Calculated properties

Compound; Space group; Functional; Result
AlBP2; P-6m2, hexagonal; PBE+D3(BJ); conventional cell volume (Z = 1) 79.59 Å³
Nb6Pt3CuNi2; C2/m, monoclinic; HISS; volume of the conventional unit cell (Z = 2) 361.3 Å³
ScTi2V; Pmm2, orthorhombic; DFT (PBE); "unit cell volume 71.12 Å³; number of formula units Z 1; volume per atom 17.78 Å³"
La3ScS4; Cmmm, orthorhombic; r2SCAN+SOC; "volume of the conventional unit cell 377.3 Å³; number of atoms in the cell 16"
Cd4TeSe2S; I-42m; r2SCAN+rVV10; unit cell volume (16 atoms) 462.6 Å³
LaInSi; Pmmm; r2SCAN meta-GGA; cell volume V (Z = 2) 153.3 Å³
SbB3N4; Imm2, orthorhombic; GFN1-xTB (tight binding); "cell volume 214.2 Å³; number of formula units Z 2; volume per atom 13.39 Å³"
NaMn2ScO6; Pmc21, orthorhombic; r2SCAN meta-GGA; "volume of the conventional unit cell (20 atoms) 192.2 Å³; volume per atom 9.610 Å³"